Simulation summary

When Mo₄CuAl₃ intermetallic (P3m1) is calculated with HSE06, the conventional cell volume is 120.4 Å³, the number of formula units Z is 1 and the volume per atom is 15.05 Å³.